| Crystal | Symmetry | Theory | Result |
|---|---|---|---|
| HfWO4 | Pmn2_1 | PBE | unit cell volume 146.3 Å³; number of formula units Z 2; volume per atom 12.20 Å³ |
| Sr2ZnCdO2Te2 | Cm | PBEsol | conventional cell volume (16 atoms) 389.1 Å³ |
| BrF5 (bromine(V) fluoride) | P2_1/c | r2SCAN+rVV10 | volume of the unit cell (24 atoms) 331.7 Å³ |
| Y6Lu2O | Fm-3m | SevenNet-l3i5 (machine-learned potential) | cell volume V (Z = 4) 1006 Å³ |
| MgSc2In | Fm-3m | BLYP | unit cell volume (Z = 4) 370.5 Å³; volume per atom 23.16 Å³ |
| CoAs2O6 | P-31m | r2SCAN+U | unit cell volume 89.46 Å³; number of atoms in the cell 9 |
| Ca2Ir4GaGe3 | P-4m2 | r²SCAN | unit cell volume 179.3 Å³; number of formula units Z 1 |
| Ca2HFBr2 | P-4m2 | SevenNet-0+D3(BJ) (machine-learned potential) | conventional cell volume 115.9 Å³; number of formula units Z 1; volume per atom 19.32 Å³ |
| TiNiGe | Pnma | r²SCAN | unit-cell volume 164.5 Å³; number of atoms in the cell 12 |
| Tl2CdPdCl6 | I4/mmm | r²SCAN | volume of the unit cell (Z = 2) 543.6 Å³; volume per atom 27.18 Å³ |
| Cs2TiI6 (cesium titanium(IV) iodide) | Fm-3m | r2SCAN+rVV10 | unit cell volume (Z = 4) 1490 Å³ |
| CrNbS2Se2 | P2/m | rev-vdW-DF2 | unit cell volume (Z = 1) 117.2 Å³ |